Calculated properties

Ta7B4C6 (space group C2/m), no spin
functional: r2SCAN
ρ: 13.14 g/cm³
E_coh: 8.00 eV atom⁻¹
density of states at the Fermi energy: 0.275 per eV per atom

CaPdGa2 (space group Cmcm)
functional: r2SCAN
number of 4d electrons per palladium atom in filled states: 9.3
band center ε_4d − E_F of occupied Pd states: -3.51 eV
number of 4s electrons per gallium atom in filled states: 1.3
band center ε_4s − E_F of occupied Ga states: -6.33 eV
number of 4p electrons per gallium atom in filled states: 2.4
band center ε_4p − E_F of occupied Ga states: -2.72 eV

LiGd3SiS7 (space group P6_3)
functional: r2SCAN
Θ_CW: -7.2 K

C6H12CuN6O10 (space group P-1)
functional: HSE06
calculated bandgap: 4.07 eV

KGaNpO5 (space group C2/c)
functional: r2SCAN
electron effective mass: 3.10 mₑ

TaMn2 (space group P63/mmc)
functional: r2SCAN
remark: without LO-TO splitting
highest-frequency Γ mode without LO–TO splitting: 371 cm-1

Sr4SeS3 (space group P4/mmm)
functional: r2SCAN+rVV10
root-mean-square displacement of Sr along one axis at 0 K: 0.042 angstrom
root-mean-square displacement of Se along one axis at 0 K: 0.042 angstrom
root-mean-square displacement of S along one axis at 0 K: 0.054 angstrom

Fe4Ir15Pd (space group P4/mmm)
functional: r2SCAN
formation energy: -0.04 eV atom⁻¹